| Formula | Space group | System | Method | Result |
|---|---|---|---|---|
| defect chalcopyrite cadmium indium selenide | I-4, #82 | - | r2SCAN+rVV10 | lattice thermal conductivity along the most conductive direction at 300 K (BTE, r2SCAN) 4.27 W/mK |
| NaGe3P3 | Pmc2_1, #26 | temperature: 300 | r2SCAN+rVV10 | lattice thermal conductivity along the most conductive direction at 300 K (BTE, r2SCAN) 9.09 W/mK; isotropic average of the lattice thermal conductivity tensor at 300 K without isotopic disorder (phonon Boltzmann equation, r2SCAN meta-GGA) 4.04 W/mK; τ_4ph⁻¹/τ_tot⁻¹ for heat-carrying modes (r2SCAN-BTE, T = 300 K) 11.6 %; MFP below which phonons contribute 50% of κ_lat at 300 K (r²SCAN, BTE) 27.6 nm; lattice contribution to the thermal conductivity along a at 300 K (Boltzmann transport, r2SCAN functional) 9.09 W/mK; component of the lattice thermal conductivity tensor along b at 300 K (DFT-r2SCAN, BTE) 0.81 W/mK |
| hexagonal YGaO3 | P6_3cm, #185 | - | r2SCAN | lattice thermal conductivity along the most conductive direction at 300 K (BTE, r2SCAN) 14.72 W/mK |
| PdSeS | P212121 | temperature: 300 | r2SCAN+rVV10 | lattice thermal conductivity along the most conductive direction at 300 K (BTE, r2SCAN) 20.23 W/mK; isotropic average of the lattice thermal conductivity tensor at 300 K without isotopic disorder (phonon Boltzmann equation, r2SCAN meta-GGA) 13.46 W/mK; τ_4ph⁻¹/τ_tot⁻¹ for heat-carrying modes (r2SCAN-BTE, T = 300 K) 10.0 %; MFP below which phonons contribute 50% of κ_lat at 300 K (r²SCAN, BTE) 79.3 nm; lattice contribution to the thermal conductivity along a at 300 K (Boltzmann transport, r2SCAN functional) 16.59 W/mK; component of the lattice thermal conductivity tensor along b at 300 K (DFT-r2SCAN, BTE) 20.23 W/mK |
| CsMgAlF6 | Imma, #74 | temperature: 300 | r2SCAN | lattice thermal conductivity along the most conductive direction at 300 K (BTE, r2SCAN) 2.85 W/mK; isotropic average of the lattice thermal conductivity tensor at 300 K without isotopic disorder (phonon Boltzmann equation, r2SCAN meta-GGA) 2.29 W/mK; τ_4ph⁻¹/τ_tot⁻¹ for heat-carrying modes (r2SCAN-BTE, T = 300 K) 17.0 %; MFP below which phonons contribute 50% of κ_lat at 300 K (r²SCAN, BTE) 2.6 nm; lattice contribution to the thermal conductivity along a at 300 K (Boltzmann transport, r2SCAN functional) 2.85 W/mK; component of the lattice thermal conductivity tensor along b at 300 K (DFT-r2SCAN, BTE) 2.07 W/mK |
| MgCo2O4 | Fd-3m | temperature: 300 | r2SCAN | lattice thermal conductivity along the most conductive direction at 300 K (BTE, r2SCAN) 64.16 W/mK; isotropic average of the lattice thermal conductivity tensor at 300 K without isotopic disorder (phonon Boltzmann equation, r2SCAN meta-GGA) 64.92 W/mK; τ_4ph⁻¹/τ_tot⁻¹ for heat-carrying modes (r2SCAN-BTE, T = 300 K) 2.2 %; MFP below which phonons contribute 50% of κ_lat at 300 K (r²SCAN, BTE) 196.5 nm; lattice contribution to the thermal conductivity along a at 300 K (Boltzmann transport, r2SCAN functional) 64.16 W/mK; component of the lattice thermal conductivity tensor along b at 300 K (DFT-r2SCAN, BTE) 64.16 W/mK |
| Zn2AlPN4 | I-4, #82 | temperature: 300 | r2SCAN | lattice thermal conductivity along the most conductive direction at 300 K (BTE, r2SCAN) 45.99 W/mK; isotropic average of the lattice thermal conductivity tensor at 300 K without isotopic disorder (phonon Boltzmann equation, r2SCAN meta-GGA) 43.20 W/mK; τ_4ph⁻¹/τ_tot⁻¹ for heat-carrying modes (r2SCAN-BTE, T = 300 K) 3.9 %; MFP below which phonons contribute 50% of κ_lat at 300 K (r²SCAN, BTE) 471.8 nm; lattice contribution to the thermal conductivity along a at 300 K (Boltzmann transport, r2SCAN functional) 39.02 W/mK; component of the lattice thermal conductivity tensor along b at 300 K (DFT-r2SCAN, BTE) 39.02 W/mK |
| hexagonal Al4SiC4 | - | - | r2SCAN | lattice thermal conductivity along the most conductive direction at 300 K (BTE, r2SCAN) 32.34 W/mK |
| BeGeP2 | I-42d, #122 | - | r2SCAN+rVV10 | lattice thermal conductivity along the most conductive direction at 300 K (BTE, r2SCAN) 68.85 W/mK |
| rock salt scandium nitride | Fm-3m, #225 | - | r2SCAN | lattice thermal conductivity along the most conductive direction at 300 K (BTE, r2SCAN) 39.38 W/mK; κL(isotopically pure)/κL(natural) − 1 (r2SCAN, 300 K) 0.04 % |
| BeCdGe2As4 | I-4, #82 | - | r2SCAN | lattice thermal conductivity along the most conductive direction at 300 K (BTE, r2SCAN) 15.25 W/mK |